Computed values

When fergusonite erbium niobate is calculated with GW (G₀W₀@r2SCAN) (remark: 4f levels left out), the computed smallest valence-to-conduction band separation at the same k-point is 5.92 eV, the quasiparticle renormalization factor Z at the VBM is 0.77 and the quasiparticle renormalization factor Z at the CBM is 0.80.
When trigonal PbSn2Se3 (No. 164) is calculated with r2SCAN+rVV10, the Sn–Se nearest-neighbor distance is 2.99 Å and the Pb–Se nearest-neighbor distance is 3.06 Å.
When Cs2ZnBr4 (P21/m) is calculated with r2SCAN + spin-orbit coupling, the spin splitting ΔEVB is 0.00 meV, the linear-in-k valence-band spin-splitting parameter is 0.00 eV Å, the CB spin splitting is 0.00 meV and the k-linear conduction-band spin-splitting coefficient is 0.00 eV Å.
We ran HSE06 hybrid DFT on monoclinic K2TeS4 (No. 12) and found that its computed smallest valence-to-conduction band separation at the same k-point is 2.45 eV, its computed band gap with SOC is 2.35 eV and its computed minimum direct band gap with spin-orbit coupling is 2.43 eV.
When Rh2TiIn (P4/mmm) is calculated with r2SCAN meta-GGA, the Rh–Ti nearest-neighbor distance is 2.63 Å and the Rh–In nearest-neighbor distance is 2.86 Å.
We ran DFT (PBEsol) on cubic LaCu3B (No. 221) and found that its ΔHf is 0.01 eV per atom.
When Va_Na in hexagonal K6Na3GaSb4 (No. 194) (in the growth environment that most promotes this defect) is calculated with r2SCAN+rVV10 with HSE06 band edges (remark: further charges may be stable), the formation energy ΔEf with the Fermi level at the center of the bandgap is 0.43 eV.
When Ba8As5Te (I-4) is calculated with r2SCAN+rVV10, the Ba–As nearest-neighbor distance is 3.28 Å and the Ba–Te nearest-neighbor distance is 3.43 Å.